| compound | symmetry | functional | result |
|---|---|---|---|
| Ag$_{3}$PO$_{4}$ | I-42m | DFT-r2SCAN | cell volume (16 atoms) 228.9 Å³ |
| Gd$_{2}$RhAs$_{3}$ | Pnma | PBE+U | cell volume 541.0 Å³; number of formula units Z 4 |
| LiTaIrGa | F-43m | r2SCAN+rVV10 | cell volume 227.0 Å³; number of formula units Z 4; volume per atom 14.19 Å³ |
| LiTlTe | P4/nmm | r2SCAN+rVV10 | cell volume (Z = 2) 168.9 Å³; volume per atom 28.15 Å³ |
| Ta$_{3}$MnFe$_{8}$Al$_{4}$ | Pm-3m | DFT-r2SCAN | cell volume (16 atoms) 196.5 Å³ |
| ScGa$_{2}$ | P6/mmm | TM | cell volume 51.26 Å³; number of atoms in the cell 3; volume per atom 17.09 Å³ |
| Ba2Ge2Se5 | Pnma | DFT-r2SCAN | cell volume 1091 Å³; number of atoms in the cell 36; volume per atom 30.31 Å³ |
| AgCu$_{7}$O$_{4}$ | C2/m | DFT-PBEsol | cell volume (Z = 2) 312.2 Å³ |
| Pb$_{2}$TiTaO$_{6}$ | P4/mmm | DFT (LDA) | cell volume 123.4 Å³; number of formula units Z 1 |
| ordered MgSe$_{0.25}$S$_{0.25}$Te$_{0.5}$ | C2 | PET-MAD-S 1.6 (machine-learned potential) | cell volume (16 atoms) 459.5 Å³ |
| Tl$_{2}$CeP$_{2}$S$_{7}$ | P2$_{1}$/c | DFT-r2SCAN | cell volume (48 atoms) 1266 Å³ |
| Al$_{4}$N$_{3}$P | P-43m | DFT-r2SCAN | cell volume (8 atoms) 100.8 Å³ |
| ScRhSi | Pnma | DFT-r2SCAN | cell volume 190.9 Å³; number of atoms in the cell 12; volume per atom 15.91 Å³ |
| Rb$_{2}$Pd$_{3}$Se$_{4}$ | Fmmm | DFT-HSE06 | cell volume 1012 Å³; number of atoms in the cell 36; volume per atom 28.12 Å³ |
| TiTaGe4 | F222 | DFT-r2SCAN | cell volume 383.8 Å³; number of atoms in the cell 24 |
| SnMgO$_{2}$ | P4mm | r2SCAN+D3(BJ) | cell volume 68.89 Å³; number of formula units Z 1 |
| ZrTaRu$_{2}$ | P4/mmm | optB88-vdW | cell volume (Z = 1) 66.65 Å³ |
| SrNiSn$_{3}$ | I4mm | DFT-PBEsol | cell volume 239.2 Å³; number of atoms in the cell 10 |
| Zr2Ru3In | P4/mmm | r2SCAN+rVV10 | cell volume (6 atoms) 101.1 Å³; volume per atom 16.85 Å³ |
| Ta$_{2}$VWC$_{3}$ | Cm | PET-OMat-S (machine-learned potential) | cell volume (14 atoms) 163.9 Å³ |
| Ba$_{24}$NiV$_{7}$O$_{40}$ | I-4m2 | r2SCAN+U | cell volume 2519 Å³; number of formula units Z 2 |
| SbAl$_{4}$BAs$_{6}$ | P3m1 | DFT-PBEsol | cell volume 272.6 Å³; number of formula units Z 1 |
| Cs$_{3}$K$_{2}$AgSb$_{2}$ | R-3m | DFT-PBEsol | cell volume (hexagonal axes) 961.2 Å³; number of formula units Z 3 |
| MgSnPAs | I2$_{1}$2$_{1}$2$_{1}$ | DFT-r2SCAN | cell volume (16 atoms) 419.7 Å³ |
| Sc$_{5}$Ge$_{3}$ | P6$_{3}$/mcm | DFT-r2SCAN | cell volume (Z = 2) 321.9 Å³ |
| CaAgTeF | P4/nmm | DFT-HSE06 | cell volume (8 atoms) 168.2 Å³; volume per atom 21.03 Å³ |
| Hf$_{3}$TiN$_{2}$ | Cc | PET-OMat-S (machine-learned potential) | cell volume 354.9 Å³; number of formula units Z 4 |
| SrCaSb$_{4}$ | Pm | DFT-r2SCAN | cell volume 186.4 Å³; number of formula units Z 1 |
| Zn$_{2}$HgO$_{3}$ | C2/m | r2SCAN+D3(BJ)-ATM | cell volume (Z = 2) 143.1 Å³ |
| Sc$_{3}$Ag$_{2}$Zn$_{3}$ | P-62m | DFT-r2SCAN | cell volume (Z = 1) 151.6 Å³ |
| MgSiP$_{2}$ | Pna2$_{1}$ | DFT-HSE06 | cell volume (Z = 4) 334.7 Å³ |
| CdZnO2 | P3m1 | AM05 | cell volume (4 atoms) 56.07 Å³ |